r²SCAN with HSE06 band edges gives antisite Ta on the Si sublattice in Sr3Ta6Si4O26 [P-62m, no. 189] (remark: further charges may be stable) an emission width at 300 K (hole capture at charge 0) of 0.85 eV. r²SCAN with HSE06 band edges predicts that antisite F on the P sublattice in SrZnPF [P4/nmm, no. 129] (remark: further charges may be stable) has an emission width at 300 K (electron capture at charge +2) of 0.45 eV.